Calculated properties

Compound & Space group & Theory & Result \\
\hline
monoclinic GeSi$_{13}$ & Cm, monoclinic & Tersoff (force field) & volume of the unit cell (28 atoms) 565.7 Å³; volume per atom 20.20 Å³ \\
rhombohedral In$_{2}$Ga$_{2}$AsBi$_{3}$ & R3m, rhombohedral & MACE-MPA-0+D3(BJ) (machine-learned potential) & volume of the conventional unit cell (hexagonal axes, 24 atoms) 775.1 Å³ \\
tetragonal MoIr & P4/mmm, tetragonal & DFT (PBEsol) & cell volume V (Z = 1) 29.09 Å³; volume per atom 14.54 Å³ \\
orthorhombic tridymite (SiO$_{2}$) & C222$_{1}$, orthorhombic & non-SCC DFTB (tight binding) & volume of the unit cell 333.8 Å³; number of formula units Z 8; volume per atom 13.91 Å³ \\